First-principles data

Compound  Symmetry  System  Method  Remark  Result
RbSrHgBi  #216  -  HSE  -  calculated energy band gap 1.17 eV
Rh₂IrAu  #123  -  r²SCAN  -  small-sphere absorption in water over the 400–700 nm range 9.4 μm²/μm³; small-sphere absorption in water over the 700–1350 nm range 1.7 μm²/μm³
AgBiCuF₆  #15  -  HSE  -  highest Cu on-site moment magnitude within atom-centered spheres 0.82 μB
ordered Ba₀.₂Ca₀.₈Pd  #123  -  r²SCAN  -  calculated energy band gap 0.00 eV
ordered CdTe₀.₂S₀.₈  #119  -  HSE06 with spin–orbit coupling  -  intrinsic thermopower at 900 K with a scattering rate proportional to the density of states -673 uV/K
Sr₄SbP₂  #122  -  r²SCAN+rVV10  -  ε2 at 3 eV excluding the intraband (Drude) term 10; ε2 at 5 eV excluding the intraband (Drude) term 9.1
CsCo₄Cl₈  #143  -  r²SCAN+U+rVV10  -  hole effective mass along the c axis 1.9 m0
ilmenite-type TiSnO₃  -  -  r²SCAN+rVV10  -  K/G 1.46; longitudinal speed of sound 4.23 km s⁻¹; transverse sound velocity 2.53 km s⁻¹; mean sound velocity vm 2.80 km s⁻¹; Debye temperature 336 K; minimum phonon thermal conductivity 0.84 W/(m·K)
Cd(C₄H₃N₂Cl)₂(SCN)₂  #2  p-type carriers  HSE06 with spin–orbit coupling  The holes are so heavy that they may hop rather than move in bands, which the calculation assumes  thermopower at 600 K for a doping level of 1e+18 cm⁻³ 752 uV/K; thermopower at 600 K for a doping level of 1e+19 cm⁻³ 553 uV/K; thermopower at 600 K for a doping level of 1e+20 cm⁻³ 354 uV/K; thermopower at 600 K for a doping level of 1e+21 cm⁻³ 145 uV/K
olivine-type Ca₂SiSe₄  -  Al_Si, under the most favorable growth conditions for the defect  r²SCAN+rVV10 with HSE06 band edges  further charges may be stable  formation energy E_f of the defect with charge +1 for a Fermi level at the top of the valence band 1.18 eV; formation energy E_f of the defect with charge 0 for a Fermi level at the top of the valence band 1.05 eV; formation energy E_f of the defect with charge -1 for a Fermi level at the top of the valence band 1.78 eV
ordered Ge₀.₇₅Si₀.₂₅C  #187  -1% uniaxial strain parallel to [11-20]  evGW@r²SCAN  -  calculated energy band gap 2.28 eV
VO(H₂PO₄)₂  #130  -  r²SCAN+U  -  K/G 1.47; longitudinal speed of sound 5.86 km s⁻¹; transverse sound velocity 3.50 km s⁻¹; mean sound velocity vm 3.87 km s⁻¹; Debye temperature 537 K; minimum phonon thermal conductivity 1.6 W/(m·K)
Mn₄Ni₁₅Zn  #123  -  r²SCAN  -  enthalpy of formation -0.18 eV per atom
Sc₇Bi  #225  -  r²SCAN  -  enthalpy of formation -0.14 eV per atom
NaVTeO₅  #14  -  r²SCAN  -  ε∞ 3.89; ionic part of the relative permittivity 8.73; refractive index (RI) 1.97; birefringence 0.204; reflectance in the transparent region below the gap 0.107; electronic contribution to the polarizability 13.0 Å³ per formula unit
ordered CdTe₀.₈₇₅Se₀.₁₂₅  #216  Se_Cd, lattice site 16e (0.13, 0.13, 0.13), growth environment where the defect forms most readily  r²SCAN+rVV10 with HSE06 band edges  further charges may be stable  formation energy (EF = Eg/2) 1.83 eV
NiGa(BO₃)₂  #2  -  r²SCAN+U shifted to the HSE06 gap  -  calculated onset–gap separation (E_onset − E_gap) 0.13 eV; direct optical absorption onset E_onset at 10 μm⁻¹ 2.48 eV; α_dir(589 nm) 0.00 per μm; ideal solar cell efficiency for a 0.5 μm thick absorber with direct absorption only 17.2 %
Zn₃In  #63  -  r²SCAN  -  avg. Bader vol. (Zn) 16.0 Å³; avg. Bader vol. (In) 22.5 Å³
ScPd5In2  I4/mmm  -  PET-OMat-S (machine-learned potential)  -  cell volume per atom 17.1 Å³ per atom
Ba₂LaBiO₆  #148  -  r²SCAN  doubtful: the cell is unstable against strain in DFT  C11 164.5 GPa; C12 117.0 GPa; C13 78.43 GPa; C33 160.8 GPa; C44 8.71 GPa
TiN(001)/Ga-terminated Ti₂GaC(0001) interface  -  -  r²SCAN+rVV10  -  work of separation (WoS) 1.52 J/m2; interfacial work of adhesion (bounded above by 2γ of the metal) 1.52 J/m2; wetting angle θ 99 °; equilibrium interfacial distance d0 2.39 Å
Mn3(PO4)2  P21/c  (10-4) surface, ending in O over O  r²SCAN+U  -  Mn magnetic moment (topmost sites, within atomic spheres) 4.14 μB
Sc₄PdGaAl₂  #166  -  r²SCAN  -  ε2 at 3 eV excluding the intraband (Drude) term 14; ε2 at 5 eV excluding the intraband (Drude) term 9.2
Heusler ErPd₂Sn(110) slab  -  slab thickness = 7.1 Å  GGA-PBEsol  -  γ_surf 1.05 J/m2
Fe₂Pd₃Au(101) slab  #123  FePd-terminated, with PdAu beneath  r²SCAN  -  Fe magnetic moment (topmost sites, within atomic spheres) 3.28 μB; Pd magnetic moment (topmost sites, within atomic spheres) 0.28 μB
C₁₆H₁₃BN₂  #4  -  r²SCAN+rVV10 shifted to the HSE06 gap  -  RI at 589 nm (19° from the c axis) 1.82; refractive index at 589 nm for light polarized along b 2.00; refractive index at 589 nm for light polarized at 45° to a 2.26
PrLuSe₃  #63  -  r²SCAN+rVV10  -  modulus of elasticity in shear 35.2 GPa; Young's modulus E 90.8 GPa; Poisson's ratio 0.29; ρ 7.06 g/cm³; bulk modulus under hydrostatic loading 72.0 GPa; universal anisotropy factor AU 0.45
ScY₄N₅  #87  -  r²SCAN  -  cell volume per atom 14.0 Å³ per atom
SrPbSb2O8  P-1  -  r²SCAN  -  ρ 6.88 g/cm³; decomposition energy ΔEd (compound minus competing phases) 116 meV per atom; energy of cohesion 4.39 eV per atom
BaCu5In  I-4m2  -  r²SCAN  -  reflectance at 450 nm 50 %; reflectance at 550 nm 54 %; reflectance at 633 nm 68 %; reflectance at 650 nm 70 %
Ag2Ga2Te3S  C2  -  r²SCAN+rVV10  -  mean Ag on-site force constant 51 N/m; mean Ga on-site force constant 135 N/m; mean Te on-site force constant 122 N/m; mean S on-site force constant 132 N/m
Ca₂GdOsO₆  #12  -  HSE  -  calculated energy band gap 2.28 eV